Calculated properties

At the r2SCAN meta-GGA level, KAuS (Cmcm) shows a cell volume (12 atoms) of 330.9 Å³.

According to SevenNet-l3i5+D3(BJ) (machine-learned potential), Pb₂ScVO₆ (Amm2) has a cell volume (20 atoms) of 271.9 Å³.

At the r2SCAN+rVV10 level, CsPO₃ (P2₁2₁2₁) shows a cell volume (Z = 4) of 361.0 Å³.

At the r2SCAN+U level, MnTiO₄ (I-4m2) shows a cell volume (12 atoms) of 130.9 Å³.

According to r2SCAN meta-GGA, Sc2Mn3Si4 (P21/c) has a cell volume (18 atoms) of 261.5 Å³.

According to AM05, CaZnAl4 (F-43m) has a cell volume (24 atoms) of 463.3 Å³.

According to GGA-PBE, hexagonal CdTe has a cell volume of 145.1 Å³ and a number of atoms in the cell of 4.

At the r2SCAN+SOC level, Rb₃K₃Hg₃Te₂Se (Imm2) shows a cell volume of 868.3 Å³ and a number of atoms in the cell of 24.

At the CHGNet 0.3.0 (machine-learned potential) level, NiPt (Amm2) shows a cell volume of 160.8 Å³ and a number of atoms in the cell of 12.

At the r2SCAN meta-GGA level, SrRu₂SiP (I4mm) shows a cell volume of 180.1 Å³ and a number of atoms in the cell of 10.

According to r2SCAN meta-GGA, ZrTi₃O₈ (C2/c) has a cell volume of 581.8 Å³ and a number of atoms in the cell of 48.

According to r2SCAN meta-GGA, Sr₃Zr₂NbO₉ (P-3m1) has a cell volume of 208.3 Å³ and a number of atoms in the cell of 15.

At the r2SCAN meta-GGA level, Mg2Zn4TeSSe4 (C2/m) shows a cell volume (Z = 2) of 476.4 Å³.

According to r2SCAN meta-GGA, Mo3Ir (Pm-3n) has a cell volume of 123.1 Å³ and a number of atoms in the cell of 8.

At the PBE+U level, Rb₂Ni₂Nb₄O₁₃ (C2/m) shows a cell volume (Z = 2) of 610.3 Å³.

At the Stillinger-Weber (force field) level, CdHgSTe (R3m) shows a cell volume (hexagonal axes) of 349.4 Å³ and a number of atoms in the cell of 12.

At the PET-OMAD-S (machine-learned potential) level, BaCaAl₄Se₄Te₄ (C222) shows a cell volume of 829.7 Å³, a number of atoms in the cell of 28 and a volume per atom of 29.63 Å³.

At the r2SCAN meta-GGA level, La₂RuInC (P4/mmm) shows a cell volume of 116.2 Å³ and a number of atoms in the cell of 5.

At the r2SCAN meta-GGA level, Ta₆Mo₅Zn (Immm) shows a cell volume of 397.7 Å³ and a number of formula units Z of 2.

According to PET-OMat-S (machine-learned potential), MgCuNiAl (F-43m) has a cell volume of 215.6 Å³ and a number of atoms in the cell of 16.

At the r2SCAN meta-GGA level, CaMg₂Bi₂ (P-3m1) shows a cell volume (Z = 1) of 150.6 Å³ and a volume per atom of 30.12 Å³.

At the PBEsol+D3(BJ) level, BaCaSe₆ (Amm2) shows a cell volume of 437.9 Å³ and a number of formula units Z of 2.

At the GGA-PBEsol level, Sr2Mn2OTe2F2 (I4/mmm) shows a cell volume (18 atoms) of 346.3 Å³ and a volume per atom of 19.24 Å³.

At the r2SCAN meta-GGA level, GaAlW₂O₈ (Cm) shows a cell volume of 243.8 Å³ and a number of formula units Z of 2.

According to GGA-PBEsol, Ru₂CuAl₃ (Cmmm) has a cell volume (12 atoms) of 156.5 Å³ and a volume per atom of 13.04 Å³.

According to vdW-DF3-opt2, C₂₈H₁₆N₂ (C2/c) (remark: doubtful: the cell isn't fully relaxed) has a cell volume of 1791 Å³ and a number of atoms in the cell of 184.

According to r2SCAN meta-GGA, Al3InTe4 (I-42m) has a cell volume (16 atoms) of 476.5 Å³.

At the r2SCAN+rVV10 level, TiMo3Se2Te6 (P3m1) shows a cell volume of 299.1 Å³ and a number of atoms in the cell of 12.

At the GGA-PBEsol level, Ag2Sc2Te3Se (Pc) shows a cell volume of 493.6 Å³ and a number of formula units Z of 2.

At the rev-vdW-DF2 level, Re4Se3Te5 (Pm) shows a cell volume of 282.3 Å³, a number of formula units Z of 1 and a volume per atom of 23.52 Å³.

According to r2SCAN meta-GGA, Co₂Ni₃ (C2/m) has a cell volume (Z = 2) of 106.1 Å³ and a volume per atom of 10.61 Å³.

According to PET-OMat-S+D3(BJ) (machine-learned potential), Bi5SbSe6 (P3m1) has a cell volume (Z = 1) of 345.4 Å³ and a volume per atom of 28.78 Å³.